Calculated properties

Crystal, Space group, Theory, Remark, Result
Fm-3m TiN(100) on P4/nmm LaOCl(001), -, r²SCAN+rVV10, this method failed a lab check: work of separation, work of separation 0.482 J m-2
NiCu2, C2/m, r2SCAN, -, modulus of rigidity 65.5 GPa; elastic modulus (E) 175 GPa; Poisson's ratio 0.34; density 9.29 g/cm^3; incompressibility K 181 GPa; universal anisotropy index A^U 0.38